DFT results

Formula & Space group & Functional & Result \\
\hline
BaIrNiAg & R3m & r2SCAN+rVV10 & unit-cell volume (hexagonal axes, Z = 3) 265.4 Å³; volume per atom 22.11 Å³ \\
Sr2Ti2Sb2OF2 & I4/mmm & RPBE & unit-cell volume 376.9 Å³; number of formula units Z 2; volume per atom 20.94 Å³ \\
LaCrO3 & Pnma & DFT (r2SCAN) & unit-cell volume 235.0 Å³; number of formula units Z 4; volume per atom 11.75 Å³ \\
MgCdZn2Te4 & Amm2 & DFT (r2SCAN) & unit-cell volume 503.0 Å³; number of atoms in the cell 16; volume per atom 31.44 Å³ \\
ordered In0.5Ga0.5Sb & P3m1 & DFT-LDA & unit-cell volume 123.0 Å³; number of atoms in the cell 4 \\
Pb3Si2C3 & P3m1 & DFT-LDA & unit-cell volume 133.7 Å³; number of atoms in the cell 8 \\
Ca18Mg5PtO24 & P1 & PBE0 & unit-cell volume 622.1 Å³; number of formula units Z 1; volume per atom 12.96 Å³ \\
Mg3TiPd4 & P4/mmm & DFT (r2SCAN) & unit-cell volume 126.9 Å³; number of formula units Z 1 \\